Computed values

With r2SCAN, we obtain for La2YSbO7 in Imma an electron effective mass along [001] of 0.52 m_0, a b-axis electron effective mass of 0.56 m_0 and an electron mass parallel to the a-axis of 0.63 m_0.
With r2SCAN, we obtain for Na3DyBi2S6 in C2/m a b-axis electron effective mass of 0.41 m_0, an electron mass parallel to the a-axis of 0.41 m_0 and an electron effective mass perpendicular to the ab plane of 24 m_0.
With r2SCAN, we obtain for LiYOSe in P4/nmm a me* in the ab plane of 1.1 m_0 and an electron effective mass along [001] of 1.1 m_0.
Calculations on Cs2RbMo3F12 in R-3m with r2SCAN+U yield a me* in the ab plane of 1.0 m_0 and an electron effective mass along [001] of 49 m_0.
Calculations on SrAlB3O7 in Cmme with r2SCAN yield an electron effective mass along [001] of 0.54 m_0, an electron mass parallel to the a-axis of 0.82 m_0 and a b-axis electron effective mass of 1.3 m_0.
Calculations on Y2H4S in R-3m with r2SCAN yield a me* in the ab plane of 0.65 m_0 and an electron effective mass along [001] of 0.42 m_0.
With r2SCAN+rVV10, we obtain for K(NH3)2Cl in C2/c an electron effective mass at 16° from the normal to the ab plane of 0.44 m_0, a b-axis electron effective mass of 0.49 m_0 and an effective mass of electrons at an angle of 16° to the crystallographic a axis of 0.51 m_0.
Calculations on Ba2AlF7 in C2/c with r2SCAN yield an electron effective mass at 10° from the normal to the ab plane of 0.50 m_0, a b-axis electron effective mass of 0.52 m_0 and an effective mass of electrons at an angle of 10° to the crystallographic a axis of 0.61 m_0.